Within DFT-r2SCAN, Hf6Zn7 (R-3m, #166) is found to have a formation energy per atom of -0.23 eV atom⁻¹.
SrBi2Ta2O9 (I4/mmm) was studied in r²SCANh, where its formation energy per atom equals -2.57 eV atom⁻¹.